Calculated properties

[HSE06] zinc oxide (ZnO), Sn_{Zn}–Li_{Zn} complex (remark: at or just beyond a band edge in HSE06): trap level E_t − E_v (+/0) = 2.78 eV, trap depth E_c − E_t (+/0) = -0.25 eV
[HSE06] BaTeS3 [Pnma], Cl on S's site, site 4c at 0.13 0.25 0.56: trap level E_t − E_v (+/0) = 1.46 eV, trap depth E_c − E_t (+/0) = 1.22 eV, trap level E_t − E_v (0/-) = 1.65 eV, trap depth E_c − E_t (0/-) = 1.04 eV
[HSE06] MgCa2BaSi2O8 [P-3, no. 147], V_{O} defect, at (x, y, z) = (0.12, 0.35, 0.68), Wyckoff 6g (remark: further charges may be stable): trap level E_t − E_v (2+/0) = 3.53 eV, trap depth E_c − E_t (2+/0) = 3.40 eV, trap level E_t − E_v (0/2-) = 6.62 eV, trap depth E_c − E_t (0/2-) = 0.32 eV
[r2SCAN+rVV10 with HSE06 band edges] rock-salt PbTe [Fm-3m], interstitial H: trap level E_t − E_v (+/-) = 0.75 eV, trap depth E_c − E_t (+/-) = 0.40 eV
[DD-RSH-CAM] Sr2ZnO3 [Pnma], O vacancy, site 4c at 0.17 0.25 0.77 (remark: further charges may be stable): trap level E_t − E_v (2+/+) = 3.62 eV, trap depth E_c − E_t (2+/+) = 2.16 eV, trap level E_t − E_v (+/0) = 4.12 eV, trap depth E_c − E_t (+/0) = 1.66 eV
[DD-RSH-CAM] ThCl4 [I41/amd], Cl vacancy (remark: further charges may be stable): trap level E_t − E_v (+/0) = 5.72 eV, trap depth E_c − E_t (+/0) = 1.05 eV
[HSE06] InAlSb2 [R3m], interstitial Al (remark: further charges may be stable): trap level E_t − E_v (+/0) = 1.16 eV, trap depth E_c − E_t (+/0) = 0.00 eV
[HSE06] a-Hf16.67Si16.67O66.67 (at.%), Fe_{i} defect, site-averaged (remark: this method failed its lab check; a learned potential made the glass): trap level E_t − E_v (3+/2+) = 0.79 eV, trap depth E_c − E_t (3+/2+) = 5.15 eV, trap level E_t − E_v (2+/+) = 3.96 eV, trap depth E_c − E_t (2+/+) = 1.98 eV, trap level E_t − E_v (+/0) = 5.10 eV, trap depth E_c − E_t (+/0) = 0.84 eV
[HSE06] LaCuTeS [P21/c], N on S's site: trap level E_t − E_v (0/-) = 0.01 eV, trap depth E_c − E_t (0/-) = 1.05 eV
[r2SCAN with HSE06 band edges] KAsF6 [R-3m, no. 166], Ge_{As} defect (remark: further charges may be stable): trap level E_t − E_v (0/-) = 3.71 eV, trap depth E_c − E_t (0/-) = 4.25 eV
[PBE0] quartz-type GeO2, N_{O}–N_{O} complex (remark: the host may rearrange around N_O–N_O(+2)): trap level E_t − E_v (2+/+) = 2.06 eV
[r2SCAN with HSE06 band edges] BaGaBO3F2 [P63/m, no. 176], Mg_{Ga} defect (remark: further charges may be stable): trap level E_t − E_v (0/-) = 2.13 eV, trap depth E_c − E_t (0/-) = 5.08 eV
[HSE06] magnesium cadmium tin arsenide (MgCdSn2As4) [I-4, no. 82], Li_{Mg} defect: trap level E_t − E_v (0/-) = 0.02 eV, trap depth E_c − E_t (0/-) = 0.82 eV
[HSE06] Ba2Si3O8 [P21/c], V on Si's site, site 4e at 0.15 0.18 0.39: trap level E_t − E_v (+/0) = 2.79 eV, trap depth E_c − E_t (+/0) = 3.51 eV, trap level E_t − E_v (0/-) = 4.54 eV, trap depth E_c − E_t (0/-) = 1.76 eV
[HSE06] Cu2CdGeSe3S [Cm], Mg on Cu's site: trap level E_t − E_v (+/0) = 1.01 eV, trap depth E_c − E_t (+/0) = 0.01 eV
[HSE06] tetragonal SnO, H_{i}–Y_{Sn} complex (remark: at or just beyond a band edge in HSE06): trap level E_t − E_v (2+/0) = -0.05 eV, trap depth E_c − E_t (2+/0) = 0.67 eV
[HSE06] 4H-SiC [P63mc], C on Si's site next to a vacancy of Si (remark: C_Si–v_Si(-4) may not be converged; C_Si–v_Si can rearrange into a lower defect; at or just beyond a band edge in HSE06): trap level E_t − E_v (3-/4-) = 3.20 eV, trap depth E_c − E_t (3-/4-) = -0.06 eV
[r2SCAN with HSE06 band edges] wurtz-stannite SnCdLi2S4, Al_{Sn} defect: trap level E_t − E_v (+/0) = 0.80 eV, trap depth E_c − E_t (+/0) = 2.26 eV, trap level E_t − E_v (0/-) = 0.99 eV, trap depth E_c − E_t (0/-) = 2.07 eV
[r2SCAN with HSE06 band edges] magnesium gallium fluoride (MgGaF5) [C2221, no. 20], S_{F} defect, site 4a: 0.66 0 0 (remark: further charges may be stable): trap level E_t − E_v (0/-) = 5.30 eV, trap depth E_c − E_t (0/-) = 3.04 eV
[r2SCAN with HSE06 band edges] Ag2VO2(AsO4) [P-1], interstitial H: trap level E_t − E_v (+/0) = 2.09 eV, trap depth E_c − E_t (+/0) = 0.81 eV
[HSE06] Si, F_{i}–Au_{Si} complex: trap level E_t − E_v (2+/+) = 0.15 eV, trap depth E_c − E_t (2+/+) = 1.00 eV, trap level E_t − E_v (+/0) = 0.39 eV, trap depth E_c − E_t (+/0) = 0.75 eV, trap level E_t − E_v (0/-) = 0.90 eV, trap depth E_c − E_t (0/-) = 0.24 eV
[PBE0] bixbyite In2O3, Si_{In}–Mo_{In} complex: trap level E_t − E_v (4+/3+) = 1.74 eV, trap level E_t − E_v (3+/2+) = 2.64 eV
[r2SCAN with HSE06 band edges] scandium tungsten oxide (Sc6WO12) [R-3, no. 148], Sc_{W} defect: trap level E_t − E_v (+/0) = 1.05 eV, trap depth E_c − E_t (+/0) = 3.61 eV
[HSE06] copper scandium gallium oxide (Cu2ScGaO4) [P-3m1, no. 164], Co_{Sc} defect: trap level E_t − E_v (0/-) = 0.82 eV, trap depth E_c − E_t (0/-) = 1.70 eV
[r2SCAN+rVV10 with HSE06 band edges] BiSrS2F [P4/nmm, no. 129], S_{F} defect (remark: By its imaginary polar vibration the perfect crystal would distort at 0 K, and these numbers are for the undistorted form): trap level E_t − E_v (3+/2+) = 0.63 eV, trap depth E_c − E_t (3+/2+) = 0.59 eV, trap level E_t − E_v (2+/+) = 1.11 eV, trap level E_t − E_v (+/-) = 1.13 eV
[HSE06] silver zinc indium sulfide (AgZn2InS4) [I-42m, no. 121], N_{S} defect: trap level E_t − E_v (0/-) = 0.56 eV, trap depth E_c − E_t (0/-) = 1.62 eV
[HSE06] SnHfSi2O7 [C2, no. 5], vanadium substitutional on Hf (remark: further charges may be stable): trap level E_t − E_v (+/-) = 0.64 eV, trap depth E_c − E_t (+/-) = 3.53 eV, trap level E_t − E_v (-/2-) = 2.29 eV, trap depth E_c − E_t (-/2-) = 1.87 eV, trap level E_t − E_v (2-/3-) = 3.59 eV, trap depth E_c − E_t (2-/3-) = 0.57 eV
[HSE06] Ruddlesden-Popper Sr2HfO4 [I4/mmm], Cl on O's site, site 4e at 0 0 0.16 (remark: The perfect crystal gains by a distortion that a defect or a carrier set off in another calculation, so it is probably unstable at 0 K, and these numbers are for the undistorted form): trap level E_t − E_v (+/0) = 5.27 eV, trap depth E_c − E_t (+/0) = 0.00 eV
[r2SCAN with HSE06 band edges] tantalum nickel sulfide (Ta2Ni3S8) [Pbam, no. 55], V_{S} defect, site multiplicity 4, Wyckoff letter h, frac. coords 0.08 0.36 0.5 (remark: further charges may be stable): trap level E_t − E_v (+/0) = 0.64 eV, trap depth E_c − E_t (+/0) = 0.45 eV
[PBE0] alpha-Al2O3 [R-3c, no. 167], V_{Al}–N_{O} complex (remark: N_O–v_Al(-4) may not be converged; N_O–v_Al can rearrange into a lower defect): trap level E_t − E_v (3-/4-) = 4.73 eV
[HSE06] delafossite CuAlO2 [R-3m], interstitial H: trap level E_t − E_v (+/0) = 0.74 eV, trap depth E_c − E_t (+/0) = 2.74 eV, trap level E_t − E_v (0/-) = 2.27 eV, trap depth E_c − E_t (0/-) = 1.22 eV
[r2SCAN with HSE06 band edges] lanthanum magnesium niobium nitride (LaMg2NbN4) [Pmn21, no. 31], V_{N} defect, 4b (0.22, 0.66, 0.61) (remark: further charges may be stable): trap level E_t − E_v (0/-) = 3.25 eV, trap depth E_c − E_t (0/-) = 0.25 eV